{"formula": "Sn4GeS4Se6", "sg": "P3m1", "case": "neutral S vacancy (site 1 of 4), vs. pure elements, 45 atoms/cell", "xc": "PET-OMat-S+D3(BJ) (machine-learned potential)", "remark": "doubtful: the cell, or its vacuum, may be too small for this result", "ΔEf [eV]": 0.00}
{"formula": "GaSc5Y2N8", "sg": "C222", "case": "neutral Sc vacancy (site 1 of 4), vs. pure elements, 32 atoms/cell", "xc": "MACE-MPA-0 (machine-learned potential)", "ΔEf [eV]": 6.96}
{"formula": "Sn2Ge5Se2Te5", "sg": "Cm", "case": "neutral Te vacancy (site 1 of 5), vs. pure elements, 42 atoms/cell", "xc": "PET-MAD-S 1.6 (machine-learned potential)", "ΔEf [eV]": 2.20}
{"formula": "GaB4P5", "sg": "R3m", "case": "neutral Ga interstitial, vs. pure elements, 40 atoms/cell", "xc": "r2SCAN", "ΔEf [eV]": 4.96}
{"formula": "CuSr2Ba", "sg": "R3m", "case": "neutral Sr-on-Ba antisite defect, vs. pure elements, 28 atoms/cell", "xc": "HSE06", "remark": "doubtful: it includes the strain energy of another functional's geometry", "ΔEf [eV]": 0.00}
{"formula": "Cs2TeCl4Br2", "sg": "I4/mmm", "case": "neutral Br-on-Cl antisite defect, vs. pure elements, 36 atoms/cell", "xc": "MACE-MPA-0+D3(BJ) (machine-learned potential)", "ΔEf [eV]": 0.25}
{"formula": "CoIr3", "sg": "Pmmm", "case": "neutral Co-on-Ir antisite defect (next to 2 Co and 10 Ir), 32-atom host supercell, Ir-rich regime", "xc": "r2SCAN", "ΔEf [eV]": 0.10}
{"formula": "Si7C7H9", "sg": "C2/m", "case": "neutral Si vacancy, silicon chemical potential at its upper limit", "xc": "r2SCAN", "ΔEf [eV]": 1.24}
{"formula": "Zn3CdS3Se", "sg": "P3m1", "case": "neutral Zn vacancy (site 5 of 6), vs. pure elements, 48 atoms/cell", "xc": "PBEsol", "ΔEf [eV]": 3.71}
{"formula": "BaNi2SnSb", "sg": "P4/nmm", "case": "neutral Sb vacancy, 30-atom cell, from the pure elements", "xc": "r²SCAN+SOC", "remark": "doubtful: it includes the strain energy of another functional's geometry", "ΔEf [eV]": 2.16}
{"formula": "NiCo8", "sg": "I4/mmm", "case": "neutral H interstitial, 27-atom host supercell, Ni-rich regime", "xc": "HSE06", "remark": "doubtful: it includes the strain energy of another functional's geometry", "ΔEf [eV]": 0.43}
{"formula": "Zn6CdTe7", "sg": "R3m", "case": "neutral Te vacancy (site 3 of 7), vs. pure elements, 42 atoms/cell", "xc": "LDA", "remark": "doubtful: it includes the strain energy of another functional's geometry", "ΔEf [eV]": 3.71}
{"formula": "Ca2Au2PSb", "sg": "P3m1", "case": "neutral Ca vacancy (site 2 of 2), 24-atom cell, from the pure elements", "xc": "vdW-DF-cx", "remark": "doubtful: it includes the strain energy of another functional's geometry", "ΔEf [eV]": 3.00}
{"formula": "B6P2AsSb3", "sg": "P3m1", "case": "neutral B vacancy (next to 3 As and 1 Sb), vs. pure elements, 48 atoms/cell", "xc": "r2SCAN", "ΔEf [eV]": 1.69}
{"formula": "GaInCaF6", "sg": "P312", "case": "neutral H interstitial, vs. pure elements, 27 atoms/cell", "xc": "PBEsol", "ΔEf [eV]": 1.86}
{"formula": "In4NAs3", "sg": "Amm2", "case": "neutral In-on-As antisite defect (site 1 of 2), vs. pure elements, 32 atoms/cell", "xc": "PET-OMAD-S (machine-learned potential)", "ΔEf [eV]": 1.51}
{"formula": "C9H17NO6", "sg": "P2_1", "case": "neutral O vacancy, 2a site (0.04, 0.38, 0.4), O-rich conditions", "xc": "r²SCAN+rVV10", "ΔEf [eV]": 2.01}
{"formula": "Ni7Co3", "sg": "C2/m", "case": "neutral Ni vacancy (site 4 of 4), 30-atom host supercell, Ni-rich regime", "xc": "PBEsol", "ΔEf [eV]": 1.75}
{"formula": "BaSn(PO4)2", "sg": "C2/m", "case": "neutral Ba vacancy, Ba-rich", "xc": "r2SCAN", "ΔEf [eV]": 12.26}
{"formula": "AlScYN3", "sg": "P3m1", "case": "neutral Y vacancy (site 2 of 2), vs. pure elements, 48 atoms/cell", "xc": "r²SCAN+rVV10", "remark": "doubtful: it includes the strain energy of another functional's geometry", "ΔEf [eV]": 8.69}
{"formula": "MoTaS3Se", "sg": "P3m1", "case": "neutral Se-on-S antisite defect (site 4 of 6), vs. pure elements, 36 atoms/cell", "xc": "r²SCAN+D3(BJ)-ATM+SOC", "remark": "doubtful: it includes the strain energy of another functional's geometry", "ΔEf [eV]": 0.39}
{"formula": "ordered W0.5Mo0.5Al", "sg": "P4mm", "case": "neutral Mo vacancy, vs. pure elements, 32 atoms/cell", "xc": "r²SCAN+SOC", "ΔEf [eV]": 3.20}
{"formula": "BiMnCsCl6", "sg": "P312", "case": "neutral Cs interstitial, vs. pure elements, 27 atoms/cell", "xc": "PBEsol", "ΔEf [eV]": -0.72}
{"formula": "CaMgLaAg", "sg": "P4mm", "case": "neutral Ca vacancy, 32-atom cell, from the pure elements", "xc": "LDA", "remark": "doubtful: it includes the strain energy of another functional's geometry", "ΔEf [eV]": 1.44}
{"formula": "ZnBaO2", "sg": "P3_121", "case": "neutral O vacancy, oxygen chemical potential at its upper limit", "xc": "r2SCAN", "ΔEf [eV]": 4.67}
{"formula": "BaAlBO3F2", "sg": "P-62c", "case": "neutral Ba vacancy, barium chemical potential at its upper limit", "xc": "r2SCAN", "ΔEf [eV]": 12.70}
{"formula": "FeCuSe2", "sg": "P-42m", "case": "neutral Cu vacancy (6-fold site), vs. pure elements, 32 atoms/cell", "xc": "r2SCAN", "ΔEf [eV]": 0.76}
{"formula": "Ga5Ca3", "sg": "P2_1/m", "case": "neutral H interstitial, 32-atom host supercell, Ga-rich regime", "xc": "SevenNet-0 (machine-learned potential)", "ΔEf [eV]": -0.67}
{"formula": "In2TeS", "sg": "Pmn21", "case": "neutral S-on-In antisite (next to 1 In, 1 S and 2 Te), 32-atom cell, from the pure elements", "xc": "WC", "remark": "doubtful: it includes the strain energy of another functional's geometry", "ΔEf [eV]": 1.70}
{"formula": "TaFeSr2O6", "sg": "Fm-3m", "case": "neutral O vacancy, vs. pure elements, 30 atoms/cell", "xc": "PBEsol", "remark": "not the ground state", "ΔEf [eV]": 4.06}
{"formula": "Ge2ON2", "sg": "Cmc2_1", "case": "neutral N vacancy, nitrogen chemical potential at its upper limit", "xc": "r2SCAN", "ΔEf [eV]": 3.12}
{"formula": "TaW3S5Te3", "sg": "Pm", "case": "neutral Te vacancy (site 1 of 3), 24-atom cell, from the pure elements", "xc": "r²SCAN+SOC", "remark": "doubtful: it includes the strain energy of another functional's geometry", "ΔEf [eV]": 2.17}